Simulation summary

Crystal, Symmetry, Theory, Result
orthorhombic La2Ni9Al, Cmmm, r2SCAN, energy above the convex hull 4 meV/atom; cohesive energy 4.77 eV atom⁻¹; DOS(E_F) 0.70 per eV per atom; bare Sommerfeld coefficient 19.7 mJ/(mol K²); crystal density 8.07 g cm⁻³
monoclinic Mg5Ag2Ga12, C2/m, r2SCAN, energy above the convex hull 87 meV/atom; cohesive energy 2.59 eV atom⁻¹; DOS(E_F) 0.30 per eV per atom; bare Sommerfeld coefficient 13.5 mJ/(mol K²); crystal density 5.56 g cm⁻³
Rb3Na2MgF9, P-3m1, r2SCAN, energy above the convex hull 64 meV/atom; cohesive energy 3.65 eV atom⁻¹; DOS(E_F) 0.91 per eV per atom; bare Sommerfeld coefficient 31.9 mJ/(mol K²); crystal density 3.53 g cm⁻³
orthorhombic Sr2Cu5Zn5, Pmmm, r2SCAN, energy above the convex hull 24 meV/atom; cohesive energy 2.70 eV atom⁻¹; DOS(E_F) 0.42 per eV per atom; bare Sommerfeld coefficient 11.8 mJ/(mol K²); crystal density 6.70 g cm⁻³
orthorhombic Ca2Au3As, Fmmm, r2SCAN, energy above the convex hull 36 meV/atom; cohesive energy 3.73 eV atom⁻¹; DOS(E_F) 0.33 per eV per atom; bare Sommerfeld coefficient 4.68 mJ/(mol K²); crystal density 9.15 g cm⁻³; SOC-corrected formation energy -0.846 eV atom⁻¹
Hf12TiN7, R-3, r2SCAN, energy above the convex hull 114 meV/atom; cohesive energy 7.04 eV atom⁻¹; DOS(E_F) 0.56 per eV per atom; bare Sommerfeld coefficient 26.2 mJ/(mol K²); crystal density 12.83 g cm⁻³; SOC-corrected formation energy -1.318 eV atom⁻¹
Cr2MnFe, F-43m, r2SCAN, energy above the convex hull 175 meV/atom; cohesive energy 3.54 eV atom⁻¹; DOS(E_F) 0.74 per eV per atom; bare Sommerfeld coefficient 6.96 mJ/(mol K²); crystal density 7.09 g cm⁻³
tetragonal CaCoRhAs2, I-4m2, r2SCAN, energy above the convex hull 37 meV/atom; cohesive energy 4.31 eV atom⁻¹; DOS(E_F) 0.36 per eV per atom; bare Sommerfeld coefficient 4.25 mJ/(mol K²); crystal density 6.72 g cm⁻³
SbSe, C2/m, r²SCAN+rVV10, energy above the convex hull 90 meV/atom; cohesive energy 2.90 eV atom⁻¹; DOS(E_F) 0.07 per eV per atom; bare Sommerfeld coefficient 0.36 mJ/(mol K²); crystal density 5.64 g cm⁻³; SOC-corrected formation energy -0.149 eV atom⁻¹
Ti2RuZn, P4/mmm, r2SCAN, energy above the convex hull 71 meV/atom; cohesive energy 4.76 eV atom⁻¹; DOS(E_F) 0.34 per eV per atom; bare Sommerfeld coefficient 3.24 mJ/(mol K²); crystal density 7.35 g cm⁻³
CaMnNb2N4, Cmcm, r2SCAN, energy above the convex hull 59 meV/atom; cohesive energy 5.79 eV atom⁻¹; DOS(E_F) 0.06 per eV per atom; bare Sommerfeld coefficient 1.12 mJ/(mol K²); crystal density 6.08 g cm⁻³
hexagonal ScMn3B2, P6/mmm, r2SCAN, energy above the convex hull 92 meV/atom; cohesive energy 4.71 eV atom⁻¹; DOS(E_F) 0.47 per eV per atom; bare Sommerfeld coefficient 6.66 mJ/(mol K²); crystal density 5.61 g cm⁻³
Ag2CoF6, P42/mnm, r2SCAN, energy above the convex hull 21 meV/atom; cohesive energy 3.42 eV atom⁻¹; DOS(E_F) 0.37 per eV per atom; bare Sommerfeld coefficient 7.83 mJ/(mol K²); crystal density 5.18 g cm⁻³
tetragonal Sr2Pt3ZnAs4, P-4m2, r2SCAN, energy above the convex hull 106 meV/atom; cohesive energy 4.18 eV atom⁻¹; DOS(E_F) 0.24 per eV per atom; bare Sommerfeld coefficient 5.5 mJ/(mol K²); crystal density 9.29 g cm⁻³; SOC-corrected formation energy -0.803 eV atom⁻¹
monoclinic La3InGa3, C2/m, r2SCAN, energy above the convex hull 45 meV/atom; cohesive energy 3.94 eV atom⁻¹; DOS(E_F) 0.55 per eV per atom; bare Sommerfeld coefficient 9.03 mJ/(mol K²); crystal density 6.51 g cm⁻³
Zr3TiFe8, R3m, r2SCAN, energy above the convex hull 2 meV/atom; cohesive energy 5.13 eV atom⁻¹; DOS(E_F) 0.61 per eV per atom; bare Sommerfeld coefficient 17.2 mJ/(mol K²); crystal density 7.32 g cm⁻³
tetragonal ordered Hg0.75Cd0.25Se, I-42m, r²SCAN+rVV10, energy above the convex hull 22 meV/atom; cohesive energy 2.15 eV atom⁻¹; DOS(E_F) 0.003 per eV per atom; bare Sommerfeld coefficient 0.016 mJ/(mol K²); crystal density 7.41 g cm⁻³; SOC-corrected formation energy -0.359 eV atom⁻¹
tetragonal TiTaMn2, P4/mmm, r2SCAN, energy above the convex hull 15 meV/atom; cohesive energy 4.89 eV atom⁻¹; DOS(E_F) 0.52 per eV per atom; bare Sommerfeld coefficient 4.88 mJ/(mol K²); crystal density 10.29 g cm⁻³; SOC-corrected formation energy -0.122 eV atom⁻¹
tetragonal Ni9Ga2Sb, P4/mmm, r2SCAN, energy above the convex hull 4 meV/atom; cohesive energy 4.40 eV atom⁻¹; DOS(E_F) 0.46 per eV per atom; bare Sommerfeld coefficient 13.1 mJ/(mol K²); crystal density 9.45 g cm⁻³; SOC-corrected formation energy -0.223 eV atom⁻¹
La3Au2, C2/m, r2SCAN, energy above the convex hull 78 meV/atom; cohesive energy 4.39 eV atom⁻¹; DOS(E_F) 1.01 per eV per atom; bare Sommerfeld coefficient 11.85 mJ/(mol K²); crystal density 8.75 g cm⁻³; SOC-corrected formation energy -0.687 eV atom⁻¹
monoclinic Y6AsS5, C2/m, r2SCAN, energy above the convex hull 1 meV/atom; cohesive energy 5.73 eV atom⁻¹; DOS(E_F) 0.42 per eV per atom; bare Sommerfeld coefficient 12.0 mJ/(mol K²); crystal density 4.90 g cm⁻³
TiNi5Si, P4/mmm, r2SCAN, energy above the convex hull 69 meV/atom; cohesive energy 5.09 eV atom⁻¹; DOS(E_F) 0.19 per eV per atom; bare Sommerfeld coefficient 3.08 mJ/(mol K²); crystal density 7.48 g cm⁻³
orthorhombic ScNiRhPt, Pmmm, r2SCAN, energy above the convex hull 4 meV/atom; cohesive energy 5.71 eV atom⁻¹; DOS(E_F) 0.64 per eV per atom; bare Sommerfeld coefficient 6.08 mJ/(mol K²); crystal density 11.53 g cm⁻³; SOC-corrected formation energy -0.754 eV atom⁻¹
triclinic La8IrAu2C, P-1, r2SCAN, energy above the convex hull 75 meV/atom; cohesive energy 4.90 eV atom⁻¹; DOS(E_F) 0.89 per eV per atom; bare Sommerfeld coefficient 25.1 mJ/(mol K²); crystal density 7.72 g cm⁻³; SOC-corrected formation energy -0.482 eV atom⁻¹